Computed values

La3IrCd3(111) surface (Fd-3m) | r²SCAN (remark: on the LaCd side of (111), C next to La, H to Ir and La) | Ea(CH4* dissociation, r2SCAN) 1.08 eV | CH4 dissociation barrier starting from the gas-phase molecule at the r2SCAN level 0.902 eV | adsorption energy ΔE_ads of CH4 dissociated into neighboring fragments, calculated with r2SCAN 0.01 eV | energy of the CH4 dissociation transition state with the r2SCAN functional 0.90 eV